DFT results

tetragonal AgYTe2O8 [#82] by r2SCAN meta-GGA -> mean Bader basin volume (Ag) 16.3 Å³, mean Bader basin volume (Y) 12.3 Å³, mean Bader basin volume (Te) 10.6 Å³, mean Bader basin volume (O) 13.5 Å³
rhombohedral Sn4AgAu2 [#166], gallium atom occupying a tin lattice site (4-fold site), dopant: Ga, 25% by DFT-LDA -> density of states within about 0.4 eV of the Fermi level 0.365 states/eV per atom
SrCaPt2Al6 [Amm2] by BLYP -> volume 21.6 Å³ per atom
C12H14N2O6P2Zn [P-1] by r²SCAN+rVV10 -> bulk over shear modulus 1.87, longitudinal sound speed 4.52 km/s, transverse sound speed 2.52 km/s, mean sound speed 2.81 km/s, Debye temperature 397 K, minimum lattice thermal conductivity 1.2 W/(m K)
zinc-blende GaSb [F-43m], C on Sb's site by r²SCAN+rVV10 with HSE06 band edges -> transition level above valence band (0/-1) 0.02 eV, transition level below conduction band (0/-1) 0.86 eV
YVB4 [P6/mmm] by HSE06 hybrid DFT -> density of states within about 0.2 eV of the Fermi level 0.156 states/eV per atom
Dy2NiSn6 [Cmmm] by r2SCAN meta-GGA -> plasma frequency 4.47 eV, rms Fermi velocity 7.76 ×10⁵ m/s, resistivity times mean free path 20.3 ×10⁻¹⁶ Ω m², lowest plasma frequency 2.49 eV, highest plasma frequency 5.45 eV, resistivity times mean free path along best axis 13.7 ×10⁻¹⁶ Ω m²
Tl (0001) in contact with MgWO4 (010) (wolframite type) by r²SCAN+rVV10 (remark: this method failed a lab check: a work of adhesion's change between two substrates) -> work of separation 0.40 J/m², work of adhesion (at most twice the metal's surface energy) 0.40 J/m², contact angle 98 degrees
orthorhombic CdNaAs [#62], arsenic self-interstitial, Δμ at the growth limit of lowest defect ΔHf by r²SCAN with HSE06 band edges (remark: further charges may be stable) -> formation energy with Fermi level in mid gap 2.00 eV
monoclinic Au3SiF7 [#8] by N12-SX -> calculated band gap 1.65 eV
monoclinic V3Nb3O8 [#11] by r²SCANh -> magnetic moment 0.00 μB per atom
rhombohedral WSc6O12 [#148], chlorine atom occupying an oxygen lattice site, 18f (0.02, 0.18, 0.88) by HSE06 hybrid DFT (remark: further charges may be stable) -> transition level above valence band (+1/0) 3.77 eV, transition level below conduction band (+1/0) 0.89 eV
rhombohedral Ge8Te7Se [#160] by HSE06+SOC -> undoped conductivity over relaxation time (a, 300 K) 8.7e-05 ×10¹⁸ per Ω m s, undoped conductivity over relaxation time (a, 600 K) 0.041 ×10¹⁸ per Ω m s, undoped conductivity over relaxation time (a, 900 K) 0.46 ×10¹⁸ per Ω m s, undoped conductivity over relaxation time (c, 300 K) 0.00015 ×10¹⁸ per Ω m s, undoped conductivity over relaxation time (c, 600 K) 0.052 ×10¹⁸ per Ω m s, undoped conductivity over relaxation time (c, 900 K) 0.48 ×10¹⁸ per Ω m s
monoclinic Ca4BiO13P3 [#11] by r²SCAN+SOC -> r2SCAN gap with the coupling 3.89 eV
rhombohedral Sn2Nb3Hf3 [#155] by r2SCAN meta-GGA -> states at the Fermi level per eV per atom of its element (Hf 5d) 1.27, states at the Fermi level per eV per atom of its element (Nb 4d) 1.60, states at the Fermi level per eV per atom of its element (Sn 5s) 0.030, states at the Fermi level per eV per atom of its element (Sn 5p) 0.28
hexagonal Co3Ti2Ge [#194] by r²SCAN+SOC -> spin magnetisation 0.09 T
monoclinic Y16Se16F15 [#6] by r2SCAN meta-GGA -> energy above hull 29 meV/atom, cohesive energy 5.68 eV/atom, density 4.79 g/cm³
tetragonal Zn3RhMg4 [#123] by r2SCAN meta-GGA -> permittivity at 633 nm (ε1) -21, permittivity at 633 nm (ε2) 15
hexagonal In3Pt2RhMg3 [#189] by r2SCAN meta-GGA -> states at the Fermi level per eV per atom of its element (Rh 4d) 0.58, states at the Fermi level per eV per atom of its element (Pt 5d) 0.17, states at the Fermi level per eV per atom of its element (In 5s) 0.099, states at the Fermi level per eV per atom of its element (In 5p) 0.48
monoclinic BaCmCl5 [#15] by r²SCAN+rVV10 shifted to the HSE06 gap -> onset of direct absorption at 1 per μm 5.58 eV, calculated onset above band gap 0.17 eV, onset of direct absorption at 10 per μm 5.99 eV, direct absorption at 589 nm 0.00 per μm, efficiency of an ideal solar cell 0.5 μm thick by direct absorption 0.0 %
orthorhombic Cr3N [#20] by r2SCAN meta-GGA -> mean Bader basin volume (Cr) 12.2 Å³, mean Bader basin volume (N) 9.4 Å³
monoclinic HfO2 [P21/c], Zr on Hf's site next to Zr on Hf's site by r2SCAN meta-GGA -> lowest energy found relative to the nearest pair (charge 0, 4.54 Å apart) 0.00 eV
ErOCl [R-3m] by r²SCAN+rVV10 -> electron density of states mass 3.9 m_e, effective density of conduction states at 300 K 2e+20 per cm³, distance to the next conduction band 1.63 eV, hole mass 2.6 m_e, hole density of states mass 4.5 m_e, effective density of valence states at 300 K 2.4e+20 per cm³
orthorhombic europium monosilicide [#63] by r2SCAN meta-GGA -> mean Bader charge (Eu) 1.18 e, mean Bader charge (Si) -1.18 e
tetragonal AgLa2Sr [#99], neutral vacancy on the lanthanum sublattice (next to 4 Ag, 8 La and 1 Sr), cell size N_atoms = 32 by DFT (PBEsol) -> density of states within about 0.4 eV of the Fermi level 1.169 states/eV per atom
cubic Pb3La4 [#220] by r2SCAN meta-GGA -> interband ε2 (0.5 eV) 22, interband ε2 (0.75 eV) 35, interband ε2 (1 eV) 29, interband ε2 (1.25 eV) 20, interband ε2 (1.5 eV) 17, interband ε2 (2 eV) 17
triclinic vanadium sesquioxide [#2] by r²SCAN+U shifted to the HSE06 gap -> calculated onset above band gap 0.10 eV, onset of direct absorption at 10 per μm 2.62 eV, direct absorption at 589 nm 0.00 per μm, efficiency of an ideal solar cell 0.5 μm thick by direct absorption 12.5 %
tetragonal MoTi2Zn [#123] by PET-OMat-S (machine-learned potential) (remark: without LO-TO splitting) -> highest zone-center phonon 270 cm⁻¹
Bi2Fe2O7 [Fd-3m] by r²SCAN+U -> states at the Fermi level 0.34 per eV per atom
trigonal zinc hexafluorosilicate [#163], neutral vacancy on the silicon sublattice, μ_Si at the Si-rich limit by r2SCAN meta-GGA -> formation energy 20.12 eV
triclinic VLa2LiO6 [#2], holes by HSE06+SOC -> Seebeck coefficient at 600 K (doping 1e+18 per cm³) 788 μV/K, Seebeck coefficient at 600 K (doping 1e+19 per cm³) 590 μV/K, Seebeck coefficient at 600 K (doping 1e+20 per cm³) 392 μV/K, Seebeck coefficient at 600 K (doping 1e+21 per cm³) 196 μV/K
Ge2Sb2Se5 [P-3m1], P-3m1 order with 43% unlike pairs by MACE-MPA-0 (machine-learned potential) (remark: doubtful: it includes the strain energy of another functional's geometry) -> energy relative to the P-3m1 order with 29% unlike pairs 16.39 meV/atom